DFT results

SCAN+rVV10 predicts that the neutral point defect Br(Cl) in a sheet of ZrBrCl (36-atom cell) (remark: doubtful) has an electron affinity (EA) of 3.01 eV.

r2SCAN meta-GGA predicts that the (001) surface plane of TlH2PO4 (#14) (O-terminated, with H, O and Tl beneath, from the bulk band edges) has a surface electron affinity (EA) of 2.78 eV.

r²SCAN+rVV10 gives the (110) surface plane of MgCd3Te4 (magnesium cadmium telluride) (#121) (MgCdTe2-terminated, with Cd2Te2 beneath, from the bulk band edges) a surface electron affinity (EA) of 4.02 eV.

HSE06 hybrid DFT predicts that the (100) surface plane of Ag3AsS4 (#218) (terminated by a half-occupied layer of Ag, with 2 S beneath, from the bulk band edges) has a surface electron affinity (EA) of 4.55 eV.

HSE06 hybrid DFT gives the (01-12) surface of LiNbF6 (R-3) (ending in F over 2 F, from the bulk band edges) a surface electron affinity (EA) of 4.42 eV.

r²SCAN+U predicts that the (001) surface plane of SrCo2P2O8 (#2) (Co-terminated, with O beneath, from the bulk band edges) has a surface electron affinity (EA) of 2.99 eV.

HSE06 hybrid DFT predicts that the (010) surface plane of Rh2S3 (rhodium sulfide) (#60) (S-terminated, with 2 S beneath, from the bulk band edges) has a surface electron affinity (EA) of 5.09 eV.

r2SCAN meta-GGA predicts that the (100) surface of Ba3Zn6Si4TeO20 (C2/m) (ending in 3 O over BaZn2Te, from the bulk band edges) has a surface electron affinity (EA) of 3.20 eV.